## rhombohedral AgCu (R$\bar{3}$m, no. 166)
MACE-MPA-0 (machine-learned potential) results
unit cell volume (hexagonal axes): 91.46 Å³
number of atoms in the cell: 6

## monoclinic MgCd(NO$_{2}$)$_{4}$·2H$_{2}$O (C2/c, no. 15)
DFT-r2SCAN results
unit-cell volume (80 atoms): 943.2 Å³
volume per atom: 11.79 Å³

## InB3AsSb3 (P3m1)
DFT-PBEsol results
unit-cell volume (Z = 1): 161.6 Å³

## tetragonal ZrMn$_{2}$N (P4/nmm, no. 129)
r²SCAN+rVV10 results
volume of the unit cell (8 atoms): 105.5 Å³
volume per atom: 13.19 Å³

## hexagonal AmZn$_{3}$As$_{3}$ (P6$_{3}$/mmc, no. 194)
DFT-r2SCAN results
unit cell volume (14 atoms): 303.4 Å³

## orthorhombic carborundum (I2$_{1}$2$_{1}$2$_{1}$, no. 24)
GFN1-xTB (tight binding) results
unit cell volume (16 atoms): 185.0 Å³

## tetragonal KPaO$_{3}$ (P4/mbm, no. 127)
DFT-r2SCAN results
cell volume: 164.8 Å³
number of formula units Z: 2

## monoclinic V$_{3}$O(PO$_{4}$)$_{3}$ (P2$_{1}$/m, no. 11)
r²SCAN+U results
unit cell volume: 477.7 Å³
number of formula units Z: 2

## tetragonal SrCaAl$_{4}$Se$_{8}$ (P422, no. 89)
DFT-r2SCAN results
cell volume V: 366.7 Å³
number of atoms in the cell: 14
volume per atom: 26.19 Å³

## RbKCdO2 (I4mm)
DFT-r2SCAN results
conventional cell volume: 229.9 Å³
number of atoms in the cell: 10

## cubic potassium germanium fluoride
DFT-PBEsol results
volume of the unit cell (Z = 4): 555.9 Å³
volume per atom: 15.44 Å³

## Fr3HBr2 (P-3m1)
r²SCAN+SOC results
unit cell volume: 276.0 Å³
number of formula units Z: 1
volume per atom: 46.00 Å³